Calculated properties

With DFT (r2SCAN), we obtain for monoclinic CuRh(SO₄)₂ in C2/m (remark: may be too low, without LO-TO splitting) a high-frequency edge of the phonon DOS of 1213 1/cm.